First-principles data

crystal & space group & system & functional & remark & result \\
\hline
SnGaAu$_{5}$ & No. 123 & - & r²SCAN & - & states at Fermi level with spin-orbit coupling 0.36 per eV per atom \\
Th2Ni2Te & C2/m & - & r²SCAN & - & interband ε2 (3 eV) 15; interband ε2 (5 eV) 9.7 \\
GaNiTa & No. 107 & - & r²SCAN+rVV10 & - & density of states within about 0.2 eV of the Fermi level 0.478 states/eV per atom; mean Fermi velocity 5.045 10⁵ m/s; Drude plasma energy (mean over directions) 5.079 eV; Drude plasma energy (in the basal plane) 5.011 eV; Drude plasma energy (along c) 5.213 eV; resistivity times mean free path, ρλ (mean over directions) 10.69 10⁻¹⁶ Ω m² \\
InAgTi$_{5}$Zr & No. 25 & - & GGA-PBEsol & - & volume 18 Å³ per atom \\
ordered HfSnS$_{1.5}$Se$_{2.5}$ & No. 156 & neutral point defect Hf$_{i}$, 36-atom simulation cell & r²SCAN+D3(BJ) & - & largest shift of a host atom 0.415 Å \\
TiSi$_{2}$ (010) [Fddd]/Ba$_{2}$SnO$_{4}$ (001) [I4/mmm] interface & - & - & r²SCAN+rVV10 & this method failed a lab check: work of separation & work of separation 1.24 J/m² \\
Be$_{5}$Pt & No. 216 & 600 K & r²SCAN & - & frequency below which heat is carried (50%) 104 cm-1; frequency below which heat is carried (90%) 535 cm-1 \\
ScAu$_{3}$O$_{6}$ & No. 2 & point defect Cl$_{O}$, 2i site at (0.24, 0.69, 0.15) & DD-RSH-CAM & - & transition level above valence band (+1/0) 2.21 eV; transition level below conduction band (+1/0) 1.15 eV; transition level above valence band (0/-1) 3.28 eV; transition level below conduction band (0/-1) 0.08 eV \\
Ga$_{2}$Pd$_{6}$B & No. 225 & - & r²SCAN & - & interband ε2 (3 eV) 9.9; interband ε2 (5 eV) 7.2 \\
RbYCl4 & C2/c & - & r²SCAN+rVV10 & - & computed least direct gap 5.02 eV \\
Rh$_{2}$NiS$_{4}$ & No. 74 & - & r²SCAN & - & plasma frequency 3.26 eV; rms Fermi velocity 3.83 ×10⁵ m/s; resistivity times mean free path 19.5 ×10⁻¹⁶ Ω m²; lowest plasma frequency 2.83 eV; highest plasma frequency 3.55 eV; resistivity times mean free path along best axis 16.8 ×10⁻¹⁶ Ω m² \\
Ru$_{3}$Ta$_{2}$Hf & No. 123 & - & r²SCAN & - & formation energy -0.5 eV per atom \\
Ca10(AsO4)6S & P-3 & - & r²SCAN+SOC & - & valence spin splitting 0.00 meV; valence spin splitting coefficient α 0.00 eV Å; conduction spin splitting 0.00 meV; conduction spin splitting coefficient α 0.00 eV Å \\
Ca$_{2}$TlCs$_{2}$Cl$_{7}$ & No. 139 & - & r²SCAN+rVV10 & - & electrons per atom (filled shells, Cs 5p) 6.0; band centre from the valence band top (filled shells, Cs 5p) -5.98 eV; electrons per atom (filled shells, Tl 6s) 2.0; band centre from the valence band top (filled shells, Tl 6s) -2.91 eV; electrons per atom (filled shells, Tl 6p) 0.6; electrons per atom (filled shells, Cl 3p) 5.7 \\
GaCuPt$_{4}$ & No. 12 & - & r²SCAN & - & colour CIELAB (L*) 82; colour CIELAB (a*) 1; colour CIELAB (b*) 6; colour CIELAB (C*) 6 \\
IrLi$_{2}$Cl$_{6}$ & No. 148 & 2D sheet, layer count 1 & PBEsol+SOC & doubtful & surface electron affinity 6.7 eV \\
SnBi$_{2}$O$_{4}$ & No. 1 & - & r²SCAN+rVV10 & - & density 8.16 g/cm³; energy above competing phases 69 meV/atom; cohesive energy 4.28 eV/atom \\
ScY$_{7}$O$_{12}$ & No. 15 & O vacancy diffusion, ion charge: -2, path: the easiest that leads in all three directions & r²SCAN on a learned potential's paths & - & migration barrier in all three directions 1.10 eV \\
Al$_{2}$Sr$_{2}$Br & No. 166 & - & r²SCAN+rVV10 & - & field gradient Vzz (Sr) 3.07 ×10²¹ V/m²; field gradient's asymmetry (Sr) 0.00; quadrupole coupling size (Sr) 22.7 MHz; highest NQR line (Sr) 3.78 MHz; field gradient Vzz (Al) 0.81 ×10²¹ V/m²; field gradient's asymmetry (Al) 0.00 \\
AgCuCe$_{2}$O$_{2}$S$_{2}$ & No. 115 & (1+1) SL & r²SCAN & - & magnetic moment 0.2 μB per atom \\
sulvanite NbCu$_{3}$S$_{4}$ & No. 215 & point defect Ti$_{Nb}$ & r²SCAN with HSE06 band edges & - & transition level above valence band (0/-1) 0.30 eV; transition level below conduction band (0/-1) 2.33 eV \\
AlCrPt$_{2}$ & No. 139 & - & r²SCAN & - & magnetic moment 0.0 μB per atom \\
C$_{15}$H$_{8}$BrCl$_{2}$FO & No. 7 & - & r²SCAN+rVV10 & - & distance to the next valence band 0.00 eV \\
In$_{8}$Mg$_{4}$Sr & No. 139 & - & r²SCAN & - & bulk modulus 42 GPa \\